crystal & symmetry & case & functional & remark & result \\
\hline
intermetallic La$_{2}$Pd$_{5}$Ga$_{4}$ & Fmmm & - & DFT-r2SCAN & - & product of resistivity and electron mean free path along the least favourable axis 23.7 ×10⁻¹⁶ Ω m² \\
barium pyrovanadate (Ba$_{2}$V$_{2}$O$_{7}$) & P-1 & - & DFT-r2SCAN & - & magnetic moment 0.00 μ_B/atom \\
intermetallic La$_{3}$Mg$_{3}$Pd$_{2}$Au & P-62m & - & DFT-r2SCAN & - & formation energy -0.68 eV per atom \\
V$_{2}$O$_{3}$(SeO$_{3}$)$_{2}$ & P2$_{1}$/c & nitrogen-on-oxygen substitution (N$_\text{O}$), site 4e at 0.06 0.54 0.84 & r2SCAN+rVV10 with HSE06 band edges & further charges may be stable & number of unpaired electrons (q = +3) 0.00; number of unpaired electrons (q = +2) 1; number of unpaired electrons (q = +1) 0.00; number of unpaired electrons (q = -1) 0.00 \\
Rb2CdCl4 & I4/mmm & interstitial Rb, in the growth that favours it most & r2SCAN+rVV10 with HSE06 band edges & further charges may be stable & energy of formation for net charge +1 with the electron chemical potential at the VBM -2.24 eV \\
chalcopyrite silver aluminium sulfide & - & at 1.5 GPa & DFT-r2SCAN & - & low-frequency dielectric constant 7.5 \\
sulvanite Cu3VS4 & P-43m & - & DFT-r2SCAN & - & low-frequency dielectric constant 7.2 \\
Hf$_{5}$Si$_{3}$ contact to Si (110), with interfacial Se & - & - & DFT-r2SCAN & - & interface energy E$_{int}$ 0.79 J/m^2 \\